Simulation summary

We ran r²SCAN+rVV10 on ZrAsSe (P4/nmm) and found that its unit cell volume is 117.9 Å³, its number of atoms in the cell is 6 and its volume per atom is 19.65 Å³.
We ran PBEsol on CaBiF5 (C2/c) and found that its unit cell volume (Z = 4) is 376.3 Å³ and its volume per atom is 13.44 Å³.
We ran PBEsol on tetragonal Cs₂USe₄ (I4/mmm) and found that its unit cell volume (Z = 2) is 513.3 Å³ and its volume per atom is 36.67 Å³.
When monoclinic Na₂LaBiSe₄ (P2/m) is calculated with r²SCAN+rVV10, the unit cell volume is 217.7 Å³ and the number of atoms in the cell is 8.
We ran PBEsol on cubic Sr₃SiO₅ (strontium oxyorthosilicate) (P4̄3m) and found that its unit cell volume is 140.7 Å³ and its number of atoms in the cell is 9.
We ran r²SCAN+rVV10 on monoclinic Ag₁₂Cd₆Sn₄MoSiTe₁₂Se₁₂ (C2) and found that its unit cell volume is 2849 Å³ and its number of formula units Z is 2.
We ran r²SCAN+rVV10 on Nb4Co4Ga2BiSb (I-4) and found that its unit cell volume is 395.9 Å³ and its number of atoms in the cell is 24.
We ran LDA on CsCl-type VRu and found that its unit cell volume (Z = 1) is 25.64 Å³.